Computed values

LiBTeO5 (P-1) | DFT (r2SCAN) | total magnetic moment: 0.00 μB/formula unit
manganese tantalum nitride MnTa3N4 (Cmcm, orthorhombic) | r2SCAN+rVV10 | total spin moment per formula unit: 0.00 μB
Ni3Co2 intermetallic (Cmmm, orthorhombic) | DFT (r2SCAN) (remark: another spin order may be lower) | magnetic moment: 5.97 μB/formula unit
FeCo2Ni intermetallic (P4/mmm, tetragonal) | PBEsol+SOC | total spin moment per formula unit: 6.39 μB
yttrium manganese germanide YMn2Ge2 (I4/mmm, tetragonal) | DFT (r2SCAN) (remark: other calculations of this phase find no net moment) | total magnetic moment: 7.36 μB/formula unit
barium nickel tantalum oxide Ba3Ni2TaO9 (Cm, monoclinic) | r2SCAN+U (remark: the magnetic order is undecided) | net moment per formula unit: 1.00 μB
NdCo2Cd intermetallic (Pmma, orthorhombic) | GAM (remark: another spin order may be lower) | total spin moment per formula unit: 6.31 μB
copper gold bromide CuAuBr4 (I-4, tetragonal) | r2SCAN+rVV10 | total spin moment per formula unit: 0.00 μB
chromium titanium hafnium nitride CrTiHfN3 (I4mm, tetragonal) | DFT (r2SCAN) (remark: another spin order may be lower) | magnetic moment per formula unit: 2.33 μB
V2SiTe4 (P-1) | r2SCAN+rVV10 | total magnetic moment: 0.00 μB per formula unit
strontium silver fluoride SrAg2F4 (I4/mmm, tetragonal) | r2SCAN+rVV10 | magnetic moment per formula unit: 0.00 μB
cobalt platinum oxide CoPt2O6 (P-31m, trigonal) | r2SCAN+U | magnetic moment per formula unit: 5.00 μB
AsLaN4Th (P21, monoclinic) | r2SCAN+rVV10 | magnetic moment: 0.00 μB per formula unit
strontium chromium oxide Sr3CrO5 (I4cm, tetragonal) | r2SCAN+U (remark: the magnetic order is undecided) | total spin moment per formula unit: 0.00 μB
copper iron hafnium oxide CuFeHf2O6 (R3, rhombohedral) | r2SCAN+U (remark: the magnetic order is undecided) | total magnetization: 5.0 μB per formula unit
GdCu3O3 (Im-3) | DFT (r2SCAN) (remark: the magnetic order is undecided) | total spin moment per formula unit: 3.5 μB